r2SCAN predicts that UNiKS4 (P2_1/m, no. 11) has a potassium 3p occupation number per atom of 6.0, a potassium 3p band centre (filled states only, Fermi level at zero) of -13.74 eV, a nickel 3d occupation number per atom of 8.5, a nickel 3d band centre (filled states only, Fermi level at zero) of -2.65 eV, a uranium 6d occupation number per atom of 2.5 and a uranium 5f occupation number per atom of 2.8.
r²SCAN+rVV10 gives In2K3As3 (Cmce, no. 64) an energy above the convex hull of 0.0 meV per atom, an atomisation energy per atom of 2.75 eV/atom and a calculated density of 3.85 g/cm^3.
r²SCAN+rVV10 predicts that Ba4RhAsI2 (P2/m) has a Bader volume averaged over Ba sites of 30.1 Å³, a Bader volume averaged over Rh sites of 40.3 Å³, a Bader volume averaged over As sites of 45.1 Å³ and a Bader volume averaged over I sites of 53.6 Å³.
r2SCAN gives Rh2RuYC (P4/mmm, no. 123) an imaginary dielectric function ε2 (interband only) at 3 eV of 20 and an imaginary dielectric function ε2 (interband only) at 5 eV of 12.
r2SCAN predicts that Cu2Ni3Ca (P6/mmm, no. 191) (remark: metallic, and in good metals electrons carry most of the heat) has a K/μ of 2.00, a longitudinal sound velocity vL of 5.52 km/s, a sound velocity vT (shear mode) of 3.02 km/s, an average speed of sound of 3.37 km/s, a Debye temperature of 418 K and a theoretical minimum κL of 1.1 W m⁻¹ K⁻¹.
r2SCAN gives NiPrGe (P6_3/mmc, no. 194) (spin-unpolarized) an E_f of -0.73 eV/atom.
r2SCAN predicts that GaZnLa2 (P4/mmm, no. 123) has a La 5d partial density of states at the Fermi level per eV per La atom of 1.40, a La 4f partial density of states at the Fermi level per eV per La atom of 0.16, a Zn 3d partial density of states at the Fermi level per eV per Zn atom of 0.019, a Ga 4s partial density of states at the Fermi level per eV per Ga atom of 0.036 and a Ga 4p partial density of states at the Fermi level per eV per Ga atom of 0.93.
r2SCAN gives Sn2AuCuSr (I-4m2, no. 119) a ⟨q_Bader⟩(Sr) of 1.42 e, a ⟨q_Bader⟩(Cu) of -0.20 e, a ⟨q_Bader⟩(Au) of -0.96 e and a ⟨q_Bader⟩(Sn) of -0.13 e.
HSE06 gives the (1 0 0) surface of HgCd4Te5 (I-4m2, no. 119) (slab thickness = 9.2 Å) a surface electron affinity of 3.79 eV.
r²SCAN+rVV10 shifted to the HSE06 gap gives AlCeKS4 (P2_1/m, no. 11) a nc(589 nm) of 2.77, an index of refraction along b at a wavelength of 589 nm of 3.29 and a refractive index n at 589 nm for polarisation normal to (100) of 3.17.
r²SCAN+rVV10 gives Cs3TlNp3Se8 (R-3m) an energy above the convex hull of 39 meV per atom, an atomisation energy per atom of 4.22 eV/atom, a calculated density of 6.17 g/cm^3 and an E_form (SOC) of -1.457 eV/atom.
r²SCAN+rVV10 gives P-3m1 Ti2O(10-10) on P213 RuSi(100) (remark: this method failed a lab check: work of separation) a separation work of 4.58 J m⁻².